Calculated properties

compound	space group	functional	crystallographic density Dx [g/cm3]	cohesive energy (E_coh) [eV/atom]	Fermi-level density of states [per eV per atom]
trigonal Sc3TaN4	P3m1, no. 156	r²SCAN	6.95	6.84	0.102